Boltzmann equation in PET-MAD, on a structure that the potential relaxed and DFT didn't gives magnesium orthotellurate (R-3) (temperature: 300) a ratio of coherences' conductivity κC to total lattice thermal conductivity at room temperature (Boltzmann equation, machine-learned force field) of 7.62 %, a four-phonon scattering fraction for heat-carrying phonons at room temperature (BTE, MLIP) of 5.9 %, a mean free path above which phonons carry half of the heat at room temperature (Boltzmann transport, machine-learned potential) of 36.9 nm, a lattice thermal conductivity κa at room temperature (Boltzmann transport, ML potential) of 8.23 W/m·K, a bb component of the lattice thermal conductivity tensor at room temperature (BTE with MLIP force constants) of 8.23 W/m·K and a lattice contribution to the c-axis thermal conductivity at room temperature from Boltzmann transport theory with a machine learning potential (MLP) of 7.49 W/m·K.

r2SCAN+rVV10 predicts that C33H20 (I-4) has a ΔEf of 0.21 eV/atom.

r2SCAN gives LaNiPO (P4/nmm) a ħω_p (intraband, unscreened) of 4.00 eV, an unscreened plasma energy (minimum over polarisation directions) of 0.40 eV, a lowest plasmon frequency of 1.30 eV, an optical transparency window width ΔE above the plasmon of 0.00 eV, a solar absorptivity of the opaque material of 60 % and a visible transmittance T_vis at a film thickness of 10 nm of 57 %.

r2SCAN+rVV10 predicts that FrK2Au3Bi2 (R-3m) has an energy above the convex hull of 0.0 meV/atom, a D_calc of 8.38 g cm⁻³ and an energy of formation including the spin-orbit interaction of -0.391 eV/atom.